{"compound": "rhombohedral barium bismuthate", "system": "C-for-O substitution, in the growth that favours it most", "method": "r2SCAN with HSE06 band edges", "remark": "further charges may be stable", "defect formation energy ΔH_D,q (q = 0, E_F = E_V) [eV]": 8.23, "defect formation energy ΔH_D,q (q = -2, E_F = E_V) [eV]": 9.95}
{"compound": "Ca₂RhAs₂", "space_group": "C2/m", "method": "r²SCAN", "volume per atom [Å³/atom]": 22}
{"compound": "BaCu4As2", "space_group": "Cmmm", "system": "at 15 GPa", "method": "r²SCAN", "lowest optical phonon frequency at Γ (imaginary shown as negative) [cm-1]": 50.33}
{"compound": "Sc₂InGaN₄", "space_group": "Cmmm", "method": "HSE", "computed energy gap [eV]": 1.5}